Simulation summary

formula & space group & functional & result \\
\hline
sodium indate & R3̄m, No. 166 & MACE-MPA-0 (machine-learned potential) & unit cell volume (hexagonal axes) 189.9 Å³; number of formula units Z 3 \\
KBaScF₆ & Imm2, No. 44 & DFT (r2SCAN) & conventional cell volume (Z = 2) 282.1 Å³; volume per atom 15.67 Å³ \\
Y₅Ge₂O₁₂ & C2/m, No. 12 & DFT (r2SCAN) & volume of the unit cell (Z = 2) 482.6 Å³ \\
ScFeC₂ & P4/nmm, No. 129 & DFT (r2SCAN) & conventional cell volume (Z = 2) 82.66 Å³ \\
Ni2AuGe4 & R-3m & DFT (r2SCAN) & unit cell volume (hexagonal axes) 332.6 Å³; number of formula units Z 3; volume per atom 15.84 Å³ \\
Sr₄In₂Ge₂BiAs & Pm, No. 6 & DFT-PBEsol & unit cell volume (Z = 1) 309.6 Å³; volume per atom 30.96 Å³ \\
HoFe₃B₂ & P6/mmm, No. 191 & r2SCAN+rVV10 & conventional cell volume 69.00 Å³; number of atoms in the cell 6 \\
TiHf₂NbO₈ & Cmm2, No. 35 & DFT (LDA) & unit cell volume (Z = 2) 275.3 Å³ \\
Ba₂Au₄ZnGaIn₂ & C222, No. 21 & DFT-PBEsol & conventional cell volume (20 atoms) 479.4 Å³ \\
tetragonal perovskite lead titanium oxide & - & DFT-PBEsol & cell volume (Z = 1) 63.50 Å³ \\
Mo5O12 & P213 & r2SCAN+U & unit cell volume (68 atoms) 1299 Å³; volume per atom 19.11 Å³ \\
antiperovskite Lu₃InN & Pm3̄m, No. 221 & DFT (r2SCAN) & unit-cell volume (Z = 1) 101.0 Å³; volume per atom 20.19 Å³ \\